crystal  space group  case  functional  result
Y0.5Sc0.5B2  #191  substitutionally disordered alloy  r2SCAN  average Y–B nearest-neighbor distance 2.65 Å; average Sc–B nearest-neighbor distance 2.61 Å
W0.5V0.5  Im-3m  random alloy  r2SCAN  ⟨d_NN(W–W)⟩ 2.69 Å; average W–V nearest-neighbor distance 2.66 Å; ⟨d_NN(V–V)⟩ 2.65 Å
Pd0.75Ni0.25Te2  #164  substitutionally disordered alloy  r2SCAN+rVV10  average Pd–Te nearest-neighbor distance 2.71 Å; average Ni–Te nearest-neighbor distance 2.59 Å
PdTe0.5Bi0.5  #194  substitutionally disordered alloy  r2SCAN  average Pd–Te nearest-neighbor distance 2.81 Å; average Pd–Bi nearest-neighbor distance 2.86 Å
ZnCrFeO4  #227  substitutionally disordered alloy  r2SCAN+U  average Cr–O nearest-neighbor distance 2.00 Å; average Fe–O nearest-neighbor distance 2.03 Å